DFT results

Compound & Space group & Theory & Remark & Result \\
\hline
Lu$_{2}$O$_{3}$ (lutetium oxide) & Ia$\bar{3}$, #206 & revPBE & - & volume of the conventional unit cell 1162 Å³; number of atoms in the cell 80; volume per atom 14.53 Å³ \\
BaBiSbO$_{6}$ & P312, #149 & SevenNet-0 (machine-learned potential) & - & unit cell volume (9 atoms) 155.5 Å³ \\
GeSnO$_{2}$ & P4mm, #99 & PET-OMat-S (machine-learned potential) & - & volume of the unit cell 65.93 Å³; number of formula units Z 1; volume per atom 16.48 Å³ \\
TlCuHfS$_{3}$ (thallium copper hafnium sulfide) & Cmcm, #63 & HSE & - & unit cell volume (24 atoms) 522.5 Å³ \\
OsAl & Pm-3m & GGA-PBE & - & volume of the unit cell (2 atoms) 27.50 Å³; volume per atom 13.75 Å³ \\
BaSrIr2Ge6 & Amm2 & DFT-LDA & - & volume of the conventional unit cell 397.5 Å³; number of formula units Z 2 \\
wurtzite indium antimonide & P6$_{3}$mc, #186 & MACE-MPA-0 (machine-learned potential) & - & unit cell volume (4 atoms) 144.4 Å³; volume per atom 36.09 Å³ \\
intermetallic Pt$_{2}$Pd$_{3}$ & I4/mmm, #139 & EAM (force field) & - & conventional cell volume 147.1 Å³; number of atoms in the cell 10 \\
Na$_{4}$TlF$_{4}$Br & C2/m, #12 & GGA-PBEsol & - & volume of the conventional unit cell (Z = 2) 329.1 Å³; volume per atom 16.46 Å³ \\
La$_{3}$MnGaS$_{7}$ (lanthanum manganese gallium sulfide) & P6$_{3}$, #173 & GGA-PBEsol & not the ground state & conventional cell volume 528.8 Å³; number of atoms in the cell 24; volume per atom 22.03 Å³ \\
GaBNP & P$\bar{6}$m2, #187 & PBE+D3(BJ) & - & unit-cell volume (4 atoms) 59.56 Å³; volume per atom 14.89 Å³ \\
Ti$_{2}$AlSi (titanium aluminum silicide) & P4/mmm, #123 & MACE-MPA-0 (machine-learned potential) & - & unit-cell volume 60.21 Å³; number of formula units Z 1 \\
intermetallic YMgFeCo & Pmma, #51 & r²SCAN & - & volume of the unit cell (Z = 2) 149.7 Å³; volume per atom 18.71 Å³ \\
Ca8Pd7Ag & Pm-3m & GGA-PBEsol & - & cell volume 339.4 Å³; number of formula units Z 1 \\
KCuFe$_{2}$O$_{4}$ (potassium copper iron oxide) & P$\bar{6}$m2, #187 & r2SCAN+U & - & cell volume 95.84 Å³; number of atoms in the cell 8; volume per atom 11.98 Å³ \\
BaPdSi & P213 & GGA-PBE & - & conventional cell volume (12 atoms) 304.6 Å³; volume per atom 25.38 Å³ \\
AlSiO$_{3}$ & P$\bar{3}$1m, #162 & MACE-MPA-0 (machine-learned potential) & - & cell volume 115.4 Å³; number of atoms in the cell 10 \\
intermetallic CrFePd$_{6}$ & P4/mmm, #123 & r²SCAN & - & cell volume 116.8 Å³; number of atoms in the cell 8; volume per atom 14.60 Å³ \\
FrCs3Br4 & Cmmm & PET-MAD-S 1.6 (machine-learned potential) & - & cell volume V (Z = 2) 799.6 Å³ \\
AuSe (gold monoselenide) & P6$_{3}$mc, #186 & PBE+D3(BJ) & - & unit cell volume (4 atoms) 100.4 Å³ \\
ZrSiO$_{4}$ (zirconium silicate) & P6$_{3}$mc, #186 & r²SCAN & - & volume of the unit cell (Z = 2) 279.9 Å³ \\
intermetallic Co$_{5}$RhIr$_{4}$ & P$\bar{1}$, #2 & r²SCAN & - & unit cell volume 126.4 Å³; number of atoms in the cell 10 \\
intermetallic Cu$_{3}$AuAg$_{2}$Zn$_{8}$ & Pm, #6 & GGA-PBEsol & doubtful: the cell's symmetry or starting geometry may have kept it from a lower structure & unit-cell volume 204.4 Å³; number of formula units Z 1 \\
In2Si2O7 & C2/m & vdW-DF-cx & - & unit-cell volume 269.2 Å³; number of formula units Z 2 \\